| crystal | symmetry | method | net spin moment [μB per atom] |
|---|---|---|---|
| SrAg2GeS4 | I-42m | HSE06 | 0.00 |
| InTaBr3 | R-3 | r²SCAN | 0.00 |
| Cr2WNi9 | P-3m1 | AM05 | 0.52 |
| Rb2CrTiS4 | Fddd | r2SCAN+rVV10 | 0.50 |